compound  symmetry  functional  result
Ce-Al compound CeAl4  I4/mmm  SevenNet-l3i5 (machine-learned potential)  cell volume (Z = 2) 203.5 Å³; volume per atom 20.35 Å³
Sc3SnTe2 (scandium tin telluride)  Immm  rev-vdW-DF2  cell volume (Z = 2) 305.8 Å³; volume per atom 25.48 Å³
GaAlO3  R-3  SevenNet-0 (machine-learned potential)  cell volume (hexagonal axes) 282.6 Å³; number of formula units Z 6
YAl15As16S48  Cm  optB86b-vdW  cell volume (160 atoms) 3472 Å³
BiAl3Te6 (bismuth aluminum telluride)  P21/c  r2SCAN+rVV10  cell volume (Z = 4) 1410 Å³
Ag2ZnSnSe3Te  Cm  HSE12  cell volume 444.5 Å³; number of formula units Z 2
SrRuP (strontium ruthenium phosphide)  P4/nmm  r²SCAN  cell volume 146.7 Å³; number of atoms in the cell 6; volume per atom 24.45 Å³
Pt-In compound Pt2In3  P-3m1  DFT-LDA  cell volume 97.10 Å³; number of atoms in the cell 5
Ruddlesden-Popper Ba2SnO4  I4/mmm  PBEsol0  cell volume (Z = 2) 222.2 Å³; volume per atom 15.87 Å³
Gd-Ni-Ga compound Gd5Ni6Ga11  Cmmm  PBE+U  cell volume (Z = 2) 766.9 Å³
Ba-Rh-Ga compound Ba2Rh2Ga  R-3m  r²SCAN  cell volume (hexagonal axes) 495.4 Å³; number of atoms in the cell 15
LuSi  P21/m  HSE  cell volume 80.40 Å³; number of atoms in the cell 4
Ta-Nb-Al compound TaNb6Al  Pm-3  r²SCAN  cell volume 143.2 Å³; number of atoms in the cell 8
alumina  R3m  WC  cell volume (hexagonal axes) 137.4 Å³; number of formula units Z 3
BiMgF7 (bismuth magnesium fluoride)  Imma  r²SCAN  cell volume 585.0 Å³; number of atoms in the cell 36; volume per atom 16.25 Å³
V-Sn compound V2Sn  I4/mmm  r²SCAN  cell volume 94.03 Å³; number of formula units Z 2